r2SCAN gives BaTa2O6 (P-31m) a volume of the unit cell (9 atoms) of 141.2 Å³.

revPBE+D3 predicts that hexagonal CdSe has a unit cell volume (Z = 2) of 113.0 Å³ and a volume per atom of 28.25 Å³.

PBEsol gives Ag2 Se1 (Fm3̄m) a unit cell volume of 257.5 Å³ and a number of formula units Z of 4.

r2SCAN predicts that Ce1 F6 K2 (P6̄2m) has a conventional cell volume (Z = 1) of 136.4 Å³.

r2SCAN gives O32 Rh1 Sn7 W8 (C2) a unit-cell volume of 1314 Å³ and a number of formula units Z of 2.

LDA gives Cl6 Cs2 Li1 Sc1 (Fm3̄m) a unit-cell volume (40 atoms) of 977.8 Å³.

r2SCAN gives AlCm₃S₆ (Cmc2₁) a volume of the conventional unit cell (40 atoms) of 962.4 Å³ and a volume per atom of 24.06 Å³.

r2SCAN+D4 predicts that Al3 In1 Sr4 (Pm) has a unit cell volume of 302.7 Å³ and a number of formula units Z of 1.

r2SCAN predicts that Ir2 Sn3 (P6₃/mmc) has a unit cell volume of 206.4 Å³ and a number of formula units Z of 2.

r2SCAN+rVV10 predicts that As4 Os3 Te2 (P2₁/c) has a volume of the unit cell (Z = 2) of 339.7 Å³.

PET-OMat-S (machine-learned potential) predicts that YSc4GaN6 (Cm) has a unit cell volume of 286.0 Å³ and a number of formula units Z of 2.

r2SCAN predicts that Ni3 P4 Pd1 Ti3 (Pm) has a volume of the unit cell of 150.0 Å³ and a number of atoms in the cell of 11.

r2SCAN+rVV10 predicts that Mo1 O4 Pb1 (P4/nbm) has a cell volume (12 atoms) of 175.3 Å³ and a volume per atom of 14.61 Å³.

SevenNet-0 (machine-learned potential) gives Co3Ga2Al (P4/mmm) a volume of the unit cell of 71.38 Å³ and a number of atoms in the cell of 6.

PBE gives Ge1 S1 (R3m) a unit cell volume (hexagonal axes) of 126.0 Å³ and a number of atoms in the cell of 6.

SevenNet-l3i5 (machine-learned potential) predicts that Sr2RuNbO6 (Fm-3m) has a volume of the conventional unit cell of 525.9 Å³ and a number of atoms in the cell of 40.

r2SCAN gives B2 LuIr a cell volume of 37.10 Å³, a number of atoms in the cell of 2 and a volume per atom of 18.55 Å³.

SevenNet-0 (machine-learned potential) gives Cu1 I6 K2 Pb1 (Fm3̄m) a cell volume V of 1711 Å³, a number of formula units Z of 4 and a volume per atom of 42.77 Å³.

PBEsol gives Li1 Ni2 Sb1 (Fm3̄m) a volume of the unit cell of 205.8 Å³ and a number of formula units Z of 4.

MEAM (force field) predicts that Co1 Fe1 Ni1 (P3m1) has a unit cell volume (Z = 1) of 33.90 Å³.

PET-OMAD-S (machine-learned potential) gives As3 Ga1 Ti2 (P6̄m2) a volume of the conventional unit cell of 107.6 Å³ and a number of atoms in the cell of 6.

vdW-DF-cx predicts that Ba1 Cu1 F1 S1 (P4/nmm) has a unit cell volume of 147.5 Å³ and a number of formula units Z of 2.

PET-MAD-S 1.6 (machine-learned potential) gives Bi1 Cu1 S2 (P3m1) a unit cell volume (4 atoms) of 93.91 Å³.

HSE06 gives Fe4Co5 (I4/mmm) a unit cell volume of 213.0 Å³ and a number of atoms in the cell of 18.